Computed values

We ran LDA on La<sub>4</sub>Os (I4<sub>1</sub>/amd) and found that its unit cell volume (Z = 4) is 632.4 Å³.